Ga$_{3}$AlN$_{4}$ (I-42m); DFT-PBEsol; lowest optical phonon frequency at Γ (imaginary shown as negative): 201.6 1/cm; average lattice thermal conductivity at 300 K: 109.9 W m-1 K-1; lattice contribution to the thermal conductivity normal to the c axis at 300 K: 111.1 W m-1 K-1; lattice thermal conductivity parallel to c (300 K): 107.6 W m-1 K-1; direction-averaged lattice contribution to the thermal conductivity at 300 K with every element isotopically pure: 119.9 W m-1 K-1
CaAuAs (P6$_{3}$/mmc); DFT (r2SCAN); enthalpy of formation: -0.99 eV per atom